{"compound": "monoclinic Cr2TiTe2Se2", "space_group": "Cm, no. 8", "method": "DFT-PBEsol", "density of states within about 0.2 eV of the Fermi level [states/eV per atom]": 0.610, "spin polarisation near the Fermi level [%]": 31.63, "largest spin moment on one atom [μB]": 3.157}
{"compound": "tetragonal CuGaGeS4", "space_group": "I-4, no. 82", "system": "holes", "method": "HSE06 with spin–orbit coupling", "Seebeck coefficient at 300 K (doping 1e+18 per cm³) [μV/K]": 654, "Seebeck coefficient at 300 K (doping 1e+19 per cm³) [μV/K]": 456, "Seebeck coefficient at 300 K (doping 1e+20 per cm³) [μV/K]": 264, "Seebeck coefficient at 300 K (doping 1e+21 per cm³) [μV/K]": 102}
{"compound": "trigonal Ag2SnF6", "space_group": "P-31m, no. 162", "system": "constrained to the Na2SnF6 lattice", "method": "DFT-PBEsol", "lowest optical phonon at the zone centre (negative if imaginary) [cm⁻¹]": -56.86}
{"compound": "tetragonal Pb5S2SeTe2", "space_group": "I4mm, no. 107", "system": "+2.4% biaxial strain parallel to (110)", "method": "DFT-r2SCAN", "hole mass (harmonic mean over directions) [m_e]": 0.438, "energy relative to the unstrained cell [meV/atom]": 9.632, "mean in-plane stress, positive in tension [GPa]": 1.956}
{"compound": "Ag2CdGeTe3Se", "space_group": "Cm", "method": "r2SCAN+rVV10", "mean phonon frequency (Ag) [cm-1]": 80, "mean phonon frequency (Cd) [cm-1]": 88, "mean phonon frequency (Ge) [cm-1]": 178, "mean phonon frequency (Te) [cm-1]": 108, "mean phonon frequency (Se) [cm-1]": 145}
{"compound": "film of vanadium nitride (100) on silver orthosilicate (111)", "method": "r2SCAN+rVV10", "remark": "this method failed a lab check: work of separation", "work of separation [J/m²]": 1.41}
{"compound": "monoclinic Mg3Au4Ga7", "space_group": "C2/m, no. 12", "method": "DFT-r2SCAN", "nearest neighbours (Au–Ga) [Å]": 2.50, "nearest neighbours (Ga–Ga) [Å]": 2.76, "nearest neighbours (Mg–Au) [Å]": 2.87}
{"compound": "film of yttrium orthosilicate (10-1) on indium monoselenide (0001) (P-6m2)", "method": "r2SCAN+rVV10", "work of separation [J/m²]": 0.27, "shortest distance across [Å]": 2.97, "interface dipole [eV]": 0.19}